Q: What does r2SCAN+rVV10 give for Hf1 S3 Se2 (P2₁/m)?
A: The net magnetic moment is 0.00 μB per formula unit.

Task: estimate the r²SCAN result for Ca3 Mn2 S7 Tl4 (P3̄m1).
Answer: magnetic moment per formula unit 0.00 μB

Q: What does r²SCAN give for As2 Ge1 K2 (Ibam)?
A: The magnetic moment is 0.00 μB per formula unit.

Task: estimate the HSE06 result for Na1 O4 (P2/m).
Answer: net magnetic moment 0.00 μB/formula unit

Task: estimate the r²SCAN result for Ge1 Si1 Ti1 (Cmcm).
Answer: magnetic moment per formula unit 0.00 μB

Task: estimate the r2SCAN+rVV10 result for Cs2TlGaCl6 (Fm-3m).
Answer: magnetic moment 0.00 μB per formula unit

Task: estimate the r²SCAN result for Al1 Cu1 P2 Se6 (R3).
Answer: net magnetic moment 0.00 μB/formula unit

Q: What does r²SCAN give for Be1 Co4 Mg1 Si2 (P4/mmm)?
A: The total magnetic moment per formula unit is 0.00 μB.

Task: estimate the RPBE result for Co3 Ge2 Hf3 Si1 (P6̄) (remark: doubtful; another spin order may be lower).
Answer: total magnetic moment per formula unit 0.65 μB

Q: What does r2SCAN+D4 give for Bi1 Br1 Pt1 (P4/nmm)?
A: The magnetic moment is 0.00 μB/formula unit.

Q: What does r2SCANh give for Fe1 Mn1 Nb1 O6 (R3)?
A: The net magnetic moment is 2.00 μB/formula unit.

Task: estimate the r²SCAN result for Co4GaAl3 (Im-3m).
Answer: net moment per formula unit 0.00 μB

Task: estimate the r²SCAN result for scandium oxysulfide (P6₃/mmc).
Answer: total magnetic moment per formula unit 0.00 μB

Task: estimate the r2SCAN+rVV10 result for Au1 Br6 Cs2 In1 (Fm3̄m).
Answer: net moment 0.00 μB/formula unit

Q: What does AM05 give for Ti2V2Mn2FeCo (P4mm)?
A: The magnetic moment per formula unit is 0.23 μB.

Q: What does r2SCAN+rVV10 give for PbCd(BO3)2 (R-3)?
A: The magnetic moment is 0.00 μB/formula unit.

Task: estimate the r2SCAN+D4 result for Cl1 F1 S1 (P2₁).
Answer: net moment 0.00 μB/formula unit

Task: estimate the PBEsol result for Au1 Bi1 Cr2 O6 (Pmm2) (remark: another spin order may be lower).
Answer: net magnetic moment 4.0 μB/formula unit

Task: estimate the HISS result for Gd1 In1 Tm1 (P6₃/mmc) (remark: another spin order may be lower).
Answer: magnetic moment 8.05 μB per formula unit

Q: What does HSE06 give for La2Zn2O5 (Pnma)?
A: The net moment per formula unit is 0.00 μB.

Task: estimate the r²SCAN result for Ba3 H1 N2 O2 P1 (C2/c).
Answer: total magnetic moment 0.00 μB per formula unit

Q: What does r²SCAN give for F6 Mn1 Na1 Rb2 (I4/mmm)?
A: The magnetic moment is 4.0 μB/formula unit.

Task: estimate the PBEsol+SOC result for Pd4Co3Sn2 (C2/m) (remark: another spin order may be lower).
Answer: net moment 4.90 μB/formula unit

Q: What does r²SCAN give for In1 Mg1 Y1 (P6₃/mmc)?
A: The magnetic moment per formula unit is 0.00 μB.